DFT results

Q: What does LDA give for rhombohedral MgYbO<sub>2</sub> [R-3m, No. 166]?
A: The unit cell volume (hexagonal axes) is 132.7 Å³ and the number of formula units Z is 3.